DFT results

1. ordered Cd0.25Zn0.75S (#156): PET-OMat-S (machine-learned potential) cell volume V 172.9 Å³, number of atoms in the cell 8
2. Mn2B (#140): PBEsol volume of the unit cell (12 atoms) 102.9 Å³
3. Ga7AgBa2 (#115): r2SCAN unit cell volume 225.6 Å³, number of formula units Z 1
4. MoSeTe (#187): PBE+D3(BJ) unit-cell volume (Z = 2) 131.0 Å³, volume per atom 21.84 Å³
5. Ir4MnV3 (#65): r2SCAN unit cell volume (Z = 2) 219.7 Å³
6. beta-Pt2Si: r2SCAN conventional cell volume (Z = 3) 131.0 Å³
7. V2Ta (P-3m1): LDA unit cell volume 42.69 Å³, number of formula units Z 1
8. Rb3VTe2S2 (Fmm2): r2SCAN+rVV10 unit cell volume (32 atoms) 1161 Å³
9. ordered CdS0.25Se0.25Te0.5 (#121): PBEsol unit-cell volume (16 atoms) 481.3 Å³
10. TaCl5 (#12): r2SCANh unit cell volume (Z = 12) 2073 Å³
11. Zr3As (#194): r2SCAN unit cell volume 161.2 Å³, number of formula units Z 2
12. Cu3InPd2 (#123): HISS unit cell volume 86.95 Å³, number of formula units Z 1, volume per atom 14.49 Å³
13. FeClF (#59): r2SCAN+rVV10 unit cell volume 105.1 Å³, number of atoms in the cell 6
14. Bi2NClI2 (#115): SevenNet-l3i5 (machine-learned potential) cell volume V (Z = 1) 173.3 Å³
15. MoGe (#198): PET-OMAD-S (machine-learned potential) unit cell volume (Z = 4) 120.8 Å³
16. RbTlTe (Pnma): PBEsol conventional cell volume (12 atoms) 489.3 Å³